{"compound": "La2RhIr3P4", "space_group": "#115", "method": "r²SCAN", "total DOS at the Fermi energy calculated with SOC [per eV per atom]": 0.53, "cohesion energy calculated with SO coupling [eV per atom]": 5.73}
{"compound": "HgP2", "space_group": "#33", "system": "at 600 K", "method": "r²SCAN", "single-grain lattice thermal conductivity κl (a axis, 100 nm grain) [W m⁻¹ K⁻¹]": 0.55, "intragrain lattice thermal conductivity along b for a grain size of 100 nm [W m⁻¹ K⁻¹]": 0.45, "lattice thermal conductivity κL of an individual 100 nm crystallite along the c axis [W m⁻¹ K⁻¹]": 0.85}
{"compound": "Ti2BiS", "space_group": "#160", "method": "r²SCAN", "interband contribution to ε2 at 3 eV": 15, "interband contribution to ε2 at 5 eV": 6.4}
{"compound": "LiCa3YO5", "space_group": "#5", "method": "r²SCAN", "ΔEf [eV per atom]": -3.2}
{"compound": "Zr2V3Ir", "space_group": "#194", "method": "r²SCAN+SOC", "computed band gap Eg [eV]": 0.0}
{"compound": "PuCl2", "space_group": "P-3m1", "method": "r²SCAN+rVV10", "electron affinity EEA of the free-standing monolayer [eV]": 4.50, "single-layer total magnetization [μB per formula unit]": 6, "monolayer thickness between outermost atomic centers [Å]": 3.61, "relaxation strain of the exfoliated layer [%]": -0.5, "d_interlayer (bulk) [Å]": 6.48, "shortest interatomic distance between layers [Å]": 3.62}
{"compound": "CdSnS2", "space_group": "#123", "system": "on the lattice of CdPbS2", "method": "HSE", "minimum optical phonon frequency ω_min at the Γ point (imaginary modes negative) [cm^-1]": -79.57}
{"compound": "tetragonal InGaSb2(100) [zincblende (110)] grown on rhombohedral BaTiO3(11-20)", "method": "r²SCAN+rVV10", "W_sep [J m-2]": 0.60, "closest atomic contact across the interface [Å]": 1.87, "interface dipole potential [eV]": 0.69}
{"compound": "X1-Lu2SiO5", "method": "r²SCAN", "heat capacity per unit mass at constant volume and 298 K [J/(g K)]": 0.314}
{"compound": "Ba2Cu3Si5", "space_group": "#72", "method": "r²SCAN", "unscreened plasma energy of the conduction electrons [eV]": 3.31, "smallest principal value of unscreened ħω_p [eV]": 2.56, "lowest volume plasmon energy Ep [eV]": 12.75, "absorptance averaged over the solar spectrum in the opaque limit [%]": 44, "daylight transmittance of a 10 nm film [%]": 25, "width of the hyperbolic region [eV]": 0.00}
{"compound": "Ba2IrO3", "space_group": "#71", "method": "r²SCAN", "C11 [GPa]": 319, "C12 [GPa]": 65.3, "C13 [GPa]": 50.0, "C22 [GPa]": 138, "C23 [GPa]": 69.8, "C33 [GPa]": 195}
{"compound": "C16H28Cl2N4PdS2", "space_group": "#2", "method": "r²SCAN+rVV10", "hole effective mass at 11° from the normal to the ac plane [m_0]": 6.5, "hole band mass in a direction inclined at 10° to [100] [m_0]": 9.2}
{"compound": "Cu3Au(111)/1L-GeSe contact", "method": "r²SCAN+rVV10 with HSE06 band edges", "remark": "this method failed a lab check: a barrier's change between two contacts, against spectra", "electron barrier height [eV]": 0.988, "hole barrier height [eV]": 0.882}
{"compound": "Pd6GeSi2", "space_group": "#174", "method": "GGA-PBEsol", "bulk elastic modulus [GPa]": 191}
{"compound": "PtS2", "space_group": "R-3m", "system": "holes", "method": "r²SCAN with spin–orbit coupling", "remark": "The undoped crystal's own electrons and holes change the coefficient by 10 μV/K or more up to 10¹⁸ per cm³ at 900 K, and the second set's often at heavier doping and lower temperature too. Those values hang on the gap, and on giving electrons and holes the same relaxation time. r2SCAN usually makes a gap too narrow. HSE06 gives these bands a gap of 1.77 eV", "thermopower at 300 K for a doping level of 1e+18 cm⁻³ [μV/K]": 711, "thermopower at 300 K for a doping level of 1e+19 cm⁻³ [μV/K]": 513, "thermopower at 300 K for a doping level of 1e+20 cm⁻³ [μV/K]": 318, "thermopower at 300 K for a doping level of 1e+21 cm⁻³ [μV/K]": 141}
{"compound": "HgCd4Cl8", "space_group": "#12", "method": "r²SCAN+rVV10 shifted to the HSE06 gap", "computed absorption onset energy minus bandgap [eV]": 1.18, "direct-transition absorption onset at α = 10 × 10⁴ cm⁻¹ [eV]": 3.51, "α_direct at λ = 589 nm [per μm]": 0.00, "maximum theoretical PV efficiency for a 0.5-micrometer-thick absorber (direct absorption only) [%]": 1.1}